r²SCAN run on Nb2Ni2In (P4/mbm) finished: E_form = -0.18 eV atom⁻¹
GFN1-xTB (tight binding) run on In₄GaP₄Bi (R3m), under biaxial strain of -1% in the (0001) plane finished: elastic strain energy = 1.786 meV per atom, direction-averaged in-plane stress σip (positive for tension) = -1.035 GPa
r²SCAN run on Sr3Lu2O6 (I4/mmm), (103) surface, ending in Sr over 2 O finished: energy of filled surface states above the top of the valence band = 0.23 eV, unoccupied surface-state position below the conduction band edge = 1.13 eV, direction-averaged surface stress (tensile positive) = -0.1 N/m
r²SCAN run on AgAu₂TeSe₃I (Cm), -1.5% [001] uniaxial strain finished: volume = 29.1 A^3/atom
r²SCAN run on MgF₂ (magnesium fluoride) (I4₁/amd) finished: average Mg Bader charge = 1.80 e, average F Bader charge = -0.90 e
r²SCAN+U+rVV10 run on K4AgCuSiF12 (I41md) finished: shear elastic modulus = 17 GPa, Young's modulus = 44 GPa
r²SCAN+U run on GaCrSbO₆ (P4₂nm) finished: formation energy relative to the convex hull = 27 meV per atom, D_calc = 6.07 g/cm^3, formation energy per atom including spin-orbit coupling = -1.925 eV atom⁻¹
HSE06 run on TaW₃Mo₄Ru₄Pt₄ (Immm), under biaxial strain of -3% in the (001) plane finished: volume = 14.3 A^3/atom
r²SCAN+U+rVV10 run on NiCl2·2H2O (C2/m) finished: Weiss temperature θW = 7.5 K
HSE06 run on ordered Cd₀.₅Zn₀.₅Se (R3m), (112̄0) slab, top layer CdZnSe₂, then CdZnSe₂, from the bulk band edges finished: conduction band minimum below the vacuum level = 4.36 eV
r²SCAN+rVV10 shifted to the HSE06 gap run on CsMg₄P₃ (P4/mmm) finished: real part of the refractive index at 589 nm with the electric field perpendicular to c = 2.73, index of refraction along c at a wavelength of 589 nm = 2.69
r²SCAN run on Mg5Rh4Bi (P4/mmm) finished: worst-axis ρ0λ = 19.6 ×10⁻¹⁶ Ω m²
r²SCAN+rVV10 run on PrTeCl (P4/nmm), (001) slab, top layer a half-occupied layer of Cl, then Pr, from the bulk band edges (remark: 4f levels left out) finished: surface IP = 5.92 eV
r²SCAN run on Na₂Pr₄O₂Cl₉ (P2₁/m) finished: shortest Pr–O bond length = 2.33 Å, shortest Na–Cl bond length = 2.80 Å, shortest Pr–Cl bond length = 2.89 Å
PET-OMAD-S (machine-learned potential) run on Cs2Au2TeSe (C2/m), 2 + 2 superlattice finished: E_form = -0.65 eV atom⁻¹
r²SCAN with HSE06 band edges run on Sr₆Y₂Ga₄O₁₅ (C2), F_O, 4c (0.07, 0.64, 0.69) finished: zero-phonon transition energy for hole capture by the q = -1 defect = 3.64 eV, relaxation energy for hole capture in charge state -1 = 1.46 eV, mean phonon energy ħω for hole capture at q = -1 = 48 meV, classical activation barrier to radiationless hole capture at a centre of charge -1 = 0.81 eV, peak photon energy emitted if hole capture by the -1 charge state is radiative = 2.18 eV, luminescence band width at room temperature for capture of a hole by the defect with charge -1 = 0.73 eV